Simulation summary

r2SCAN run on Li4Al3Ge3O12I in P-43n, at 600 K finished: size of cubic forces relative to harmonic forces in per cent for classical thermal motion = 22, four-phonon percentage of the total scattering rate of heat-carrying phonons = 13, tunnelling contribution as a percentage of thermal conductivity = 21